Calculated properties

* Ba2In2O5 (space group P4/mmm, No. 123): DFT-r2SCAN electron–LO-phonon coupling constant αe 1.75, polaronic binding energy of a conduction electron 71 meV, effective mass of the electron polaron 0.31 m_0, Fröhlich coupling constant α for holes 4.06, hole polaron binding energy 169 meV, average ħω_LO 40 meV
* ZnBeS2 (space group P-4m2): DFT-r2SCAN electron–LO-phonon coupling constant αe 0.733, polaronic binding energy of a conduction electron 41 meV, effective mass of the electron polaron 0.52 m_0, Fröhlich coupling constant α for holes 0.880, hole polaron binding energy 49 meV, effective mass of the hole polaron 0.76 m_0
* Cl5LiYb2 (space group C2/c, No. 15): DFT-r2SCAN electron–LO-phonon coupling constant αe 2.73, polaronic binding energy of a conduction electron 72 meV, effective mass of the electron polaron 0.66 m_0, average ħω_LO 25 meV
* Ag3P7Sn (space group P2_1/m, No. 11): DFT-r2SCAN electron–LO-phonon coupling constant αe 0.087, polaronic binding energy of a conduction electron 1.7 meV, effective mass of the electron polaron 0.38 m_0, Fröhlich coupling constant α for holes 0.111, hole polaron binding energy 2.1 meV, effective mass of the hole polaron 0.59 m_0
* Y2Si4CN6 (space group P21/c): DFT-r2SCAN electron–LO-phonon coupling constant αe 2.86, polaronic binding energy of a conduction electron 182 meV, effective mass of the electron polaron 3.3 m_0, average ħω_LO 61 meV
* O6Si2Zr (space group C2/c, No. 15): DFT-r2SCAN electron–LO-phonon coupling constant αe 7.46, average ħω_LO 87 meV
* CaSeO4 (space group Cmce): DFT-r2SCAN electron–LO-phonon coupling constant αe 2.65, polaronic binding energy of a conduction electron 151 meV, effective mass of the electron polaron 0.98 m_0, Fröhlich coupling constant α for holes 6.65, average ħω_LO 55 meV
* K4P2Zn (space group R-3m, No. 166): r2SCAN+rVV10 and r2SCAN electron–LO-phonon coupling constant αe 1.42, polaronic binding energy of a conduction electron 32 meV, effective mass of the electron polaron 0.38 m_0, Fröhlich coupling constant α for holes 5.27, hole polaron binding energy 127 meV, average ħω_LO 22 meV
* B9BaLiO15 (space group R3c, No. 161): DFT-r2SCAN electron–LO-phonon coupling constant αe 5.25, polaronic binding energy of a conduction electron 221 meV, effective mass of the electron polaron 2.8 m_0, average ħω_LO 39 meV
* ordered Cd0.75Zn0.25Te (space group I-42m, No. 121): r2SCAN+rVV10 and r2SCAN electron–LO-phonon coupling constant αe 0.284, polaronic binding energy of a conduction electron 6.1 meV, effective mass of the electron polaron 0.10 m_0, Fröhlich coupling constant α for holes 0.638, hole polaron binding energy 14 meV, average ħω_LO 21 meV
* Sr3TaAs3O (space group Pnma): r2SCAN+rVV10 and r2SCAN electron–LO-phonon coupling constant αe 1.24, polaronic binding energy of a conduction electron 31 meV, effective mass of the electron polaron 0.75 m_0, Fröhlich coupling constant α for holes 1.61, hole polaron binding energy 41 meV, effective mass of the hole polaron 1.3 m_0
* Li3O4V (space group Pmn2_1, No. 31): DFT-r2SCAN electron–LO-phonon coupling constant αe 7.79, average ħω_LO 88 meV
* NaIO2F2 (space group Cmcm): DFT-r2SCAN electron–LO-phonon coupling constant αe 7.30, Fröhlich coupling constant α for holes 9.36, average ħω_LO 43 meV
* Na2O3Si (space group Cmc2_1, No. 36): DFT-r2SCAN electron–LO-phonon coupling constant αe 2.43, polaronic binding energy of a conduction electron 163 meV, effective mass of the electron polaron 0.77 m_0, average ħω_LO 65 meV
* AgAl3As2Te2 (space group P-4m2, No. 115): r2SCAN+rVV10 and r2SCAN electron–LO-phonon coupling constant αe 0.301, polaronic binding energy of a conduction electron 12 meV, effective mass of the electron polaron 0.42 m_0, average ħω_LO 39 meV
* Ba2InO3Cl (space group P4/nmm): DFT-r2SCAN electron–LO-phonon coupling constant αe 2.50, polaronic binding energy of a conduction electron 101 meV, effective mass of the electron polaron 0.64 m_0, Fröhlich coupling constant α for holes 4.45, hole polaron binding energy 185 meV, average ħω_LO 39 meV